Computed values

Li2SrSiO4 (Ama2) / r2SCAN / magnetic moment: 0.00 μB/formula unit
NaVW2O8 (P2) / r2SCAN+U / magnetic moment: 0.00 μB per formula unit
rubidium lithium manganese bromide (RbLiMnBr4) (P21/m, No. 11) / r2SCAN+U+rVV10 / total spin moment per formula unit: 0.00 μB
LaGaO3 (lanthanum gallate) (I4/mcm, No. 140) / r2SCAN / magnetic moment per formula unit: 0.00 μB
lanthanum zirconium oxide (La6ZrO12) (R-3, No. 148) / r2SCAN / magnetic moment: 2.00 μB per formula unit
Mn-Co-Ga compound MnCo2Ga4 (P4/mmm, No. 123) / r2SCAN (remark: the magnetic order is undecided) / magnetic moment per formula unit: 0.00 μB
radium rhodium copper hydride (RaRhCuH6) (C2/m, No. 12) / r2SCAN+rVV10 / magnetic moment: 0.00 μB/formula unit
AmCl3 (americium(III) chloride) (P63/m, No. 176) / r2SCAN / net magnetic moment per formula unit: 6.0 μB
La-Mn-Al compound LaMnAl3 (I-4m2, No. 119) / r2SCAN / magnetic moment: 3.92 μB per formula unit
Mn-Cu-Pd compound MnCuPd2 (Pmmm, No. 47) / PBEsol (remark: not the ground state) / magnetic moment: 4.40 μB per formula unit
barium lead nitride (Ba3PbN) (P63/mmc, No. 194) / r2SCAN / magnetic moment: 0.88 μB per formula unit
Ti5Se4 (I4/m) / r2SCAN (remark: the magnetic order is undecided) / net moment: 0.00 μB/formula unit